Simulation summary

AuCaBi in F-43m was studied in r2SCAN+D3(BJ)-ATM, where its volume of the conventional unit cell (12 atoms) equals 324.4 Å³ and its volume per atom equals 27.03 Å³.
BaInAlSi in Cm, no. 8 was studied in r2SCAN meta-GGA, where its cell volume V (Z = 16) equals 1725 Å³.
2-MnP4 in P-1 was studied in HSE06+D3, where its volume of the conventional unit cell equals 137.3 Å³ and its number of formula units Z equals 2.
Sn<sub>3</sub>Si<sub>5</sub> in P-43m, no. 215 was studied in r2SCAN meta-GGA, where its unit cell volume equals 202.1 Å³ and its number of formula units Z equals 1.
Within r2SCAN meta-GGA, Ni2PdGa in P4/mmm is found to have a unit cell volume of 49.40 Å³ and a number of formula units Z of 1.
ScZn<sub>3</sub> in Fm-3m, no. 225 was studied in HISS, where its volume of the conventional unit cell equals 256.5 Å³ and its number of formula units Z equals 4.
Sc<sub>2</sub>AlP<sub>3</sub> in C222, no. 21 was studied in HSE06 hybrid DFT, where its unit-cell volume equals 579.4 Å³ and its number of formula units Z equals 4.
Within DFT (PBEsol), Cd<sub>2</sub>SbCl in R3m, no. 160 is found to have a volume of the unit cell (hexagonal axes) of 387.5 Å³ and a number of formula units Z of 3.